r²SCAN+rVV10 gives a neutral Al vacancy defect in Al₅AuTe₈ (#111) (1b site (0.5, 0.5, 0.5), under Al-rich conditions) a formation energy before geometry optimization of 2.33 eV.